Computed values

revTPSS run on epsilon-tantalum nitride (P-62m) finished: conventional cell volume (6 atoms) = 67.92 Å³
r²SCAN+rVV10 run on Be10Cd8Mg2Se15S5 (Pc) finished: cell volume V = 1682 Å³, number of formula units Z = 2, volume per atom = 21.03 Å³
r2SCAN run on CuSbTe (Pnma) finished: unit-cell volume (12 atoms) = 341.3 Å³
WC run on K2AgAuS2 (P-6m2) finished: volume of the unit cell (Z = 1) = 146.4 Å³
PET-OMAD-S+D3(BJ) (machine-learned potential) run on C2N2S (Cmce) finished: volume of the unit cell (Z = 8) = 727.4 Å³
r2SCAN run on Al2Zn3Y (P6/mmm) finished: unit cell volume = 103.8 Å³, number of formula units Z = 1
PBEsol run on Ga2AuAgSe4 (I-4) finished: unit-cell volume = 391.1 Å³, number of formula units Z = 2, volume per atom = 24.44 Å³
r²SCAN+rVV10 run on Zr3AlGe2Te3 (P3m1) finished: cell volume = 228.6 Å³, number of formula units Z = 1
r²SCAN+D3(BJ)-ATM run on CdK4AsP (R3m) finished: unit cell volume (hexagonal axes) = 764.5 Å³, number of formula units Z = 3
r2SCAN run on IrHf2 (I4/mcm) finished: unit cell volume = 238.0 Å³, number of atoms in the cell = 12
r2SCAN run on AlHg2CuTe4 (I-42m) finished: unit-cell volume = 498.1 Å³, number of atoms in the cell = 16
r2SCAN run on ZnMgC (F-43m) finished: unit cell volume = 144.7 Å³, number of atoms in the cell = 12
SevenNet-0 (machine-learned potential) run on SnTiBa4O8 (C2/m) finished: volume of the unit cell (Z = 2) = 460.3 Å³, volume per atom = 16.44 Å³
PET-OMat-S+D3(BJ) (machine-learned potential) run on ZnNa2SiTe4 (I-4) finished: conventional cell volume (16 atoms) = 494.7 Å³
r2SCAN run on RuBi2YO8 (Cmmm) finished: unit-cell volume (24 atoms) = 331.7 Å³
PBE run on Fe6HfGe6 (P6/mmm) finished: cell volume V (13 atoms) = 178.7 Å³
r²SCAN+SOC run on Rb2AcYTe2S2 (P2/m) finished: cell volume V (8 atoms) = 288.9 Å³
r²SCAN+rVV10 run on HfGe8Si3Se24 (P1) finished: unit cell volume = 972.7 Å³, number of formula units Z = 1
SevenNet-l3i5 (machine-learned potential) run on Sn2YNaO6 (P4/mmm) finished: cell volume V = 132.3 Å³, number of atoms in the cell = 10
CHGNet 0.3.0 (machine-learned potential) run on TiHf2N3 (Immm) finished: unit cell volume (12 atoms) = 132.7 Å³
r2SCAN run on In3Au5Y2 (R-3m) finished: volume of the conventional unit cell (hexagonal axes, Z = 3) = 630.0 Å³
r2SCAN run on GdTlK2I6 (P2_1/c) finished: cell volume V (Z = 2) = 894.2 Å³
MACE-MPA-0 (machine-learned potential) run on RuV2 (Cmcm) finished: unit cell volume (Z = 4) = 162.2 Å³, volume per atom = 13.51 Å³
r2SCAN run on PdScP (P-62m) finished: cell volume (Z = 3) = 142.6 Å³
HSE06 run on Al3InAs4 (Amm2) finished: unit cell volume = 387.4 Å³, number of formula units Z = 2
PBEsol run on Zn4Li4As3P (Cm) finished: volume of the unit cell (24 atoms) = 380.7 Å³, volume per atom = 15.86 Å³
PET-OMat-S (machine-learned potential) run on ZnNa2PH (P2_1/m) finished: unit cell volume = 174.6 Å³, number of formula units Z = 2
r2SCAN run on BeTc2B2 (P4/mbm) finished: unit-cell volume = 93.90 Å³, number of formula units Z = 2
r2SCAN run on KSn2AsBr2 (P-6m2) finished: cell volume V (6 atoms) = 186.9 Å³, volume per atom = 31.15 Å³
r²SCAN+rVV10 run on CuAuBr4 (P-1) finished: unit cell volume (Z = 2) = 332.2 Å³, volume per atom = 27.68 Å³
r²SCAN+SOC run on AlIr6Mg5 (Immm) finished: unit cell volume (Z = 2) = 347.4 Å³
PBE+D3 run on tetragonal molybdenum disilicide finished: unit cell volume (6 atoms) = 78.78 Å³, volume per atom = 13.13 Å³